DFT results

crystal & symmetry & case & method & remark & result \\
\hline
InAl3N3P & P3m1 & - & r²SCAN+D4 & - & DOS within ~0.2 eV of EF 0.064 states/eV per atom \\
Cd2Rb3Cl2F5 & I4/mmm & - & DFT-r2SCAN & - & ratio of bulk to shear moduli (K/G) 2.12; vl 3.71 km/s; transverse sound velocity 2.00 km/s; vm 2.23 km/s; ΘD 241 K; minimum lattice thermal conductivity κ_min 0.57 W/mK \\
RuCsSe2 & C2/c & - & DFT-HSE06 & - & calculated band gap 0.97 eV \\
Zn5Au4Ni & P4/mmm & - & DFT-r2SCAN & - & width of the photon-energy range with hyperbolic dispersion 0.00 eV; ⟨ε2^inter⟩ (800–2500 nm) 23 \\
InAgRhY & F-43m & - & DFT-r2SCAN & - & intraband plasma frequency 5.41 eV; Fermi velocity vF (rms) 6.24 ×10⁵ m/s; ρ·λ 10.7 ×10⁻¹⁶ Ω m² \\
V2Ga2PtTe7 & P6_3/mmc & - & r²SCAN+D4 & - & mean atomic volume 27.6 A^3/atom \\
RuMn2Hf3 & Cmmm & - & r²SCAN + spin-orbit coupling & - & MAE per unit volume 0.29 MJ/m³; anisotropy field 3.0 T; magnetic hardness parameter κ 2.48; upper limit of the energy product 12 kJ/m³; spin magnetization 0.24 T \\
PrNb3O9 & P21/c & - & DFT-r2SCAN & - & incompressibility 131 GPa \\
CdCN3H6I3 & Cc & holes & HSE06 + spin-orbit coupling & - & Seebeck coefficient (1e+18 cm⁻³ doping, 600 K) 683 μV K⁻¹; Seebeck coefficient (1e+19 cm⁻³ doping, 600 K) 485 μV K⁻¹; Seebeck coefficient (1e+20 cm⁻³ doping, 600 K) 291 μV K⁻¹; Seebeck coefficient (1e+21 cm⁻³ doping, 600 K) 106 μV K⁻¹ \\
InAg3Ba4 & Pm & (10-1) face & DFT-r2SCAN & - & γ_surf 0.45 J/m^2 \\
Ni2ScSb2 & P4/nmm & - & DFT-r2SCAN & - & principal EFG component Vzz at the Sc site 1.27 ×10²¹ V/m²; EFG asymmetry parameter η at the Sc site 0.00; modulus of the scandium nuclear quadrupole coupling e²Qq/h 6.75 MHz; highest ν_NQR(Sc) 1.45 MHz \\
enstatite (magnesium metasilicate) & - & Mg self-interstitial & r²SCAN with HSE06 band edges & further charges may be stable & no. of unpaired electrons for defect charge +2 0.00; no. of unpaired electrons for defect charge +1 1 \\
Ta3Mo in contact with HfO2 & - & - & DFT-r2SCAN & a learned potential made the glass & vacuum work function of the electrode cleaved from the insulator 4.00 eV; unrelaxed interfacial separation energy per unit area 3.11 J/m^2 \\
C8H16N4S2 & P-1 & - & r²SCAN+rVV10 & - & mean Bader atomic volume of carbon 7.9 Å^3; mean Bader atomic volume of hydrogen 5.5 Å^3; mean Bader atomic volume of nitrogen 13.2 Å^3; mean Bader atomic volume of sulfur 31.4 Å^3 \\
Ga2ZnCuY & I-4m2 & - & DFT-r2SCAN & - & C_abs/V of a small sphere in water (400–700 nm) 19 μm²/μm³; C_abs/V of a small sphere in water (700–1350 nm) 6.9 μm²/μm³ \\
SnNi2La5 & I4/mcm & - & DFT-r2SCAN & - & total spin magnetic moment with spin-orbit coupling 0.60 μB per formula unit \\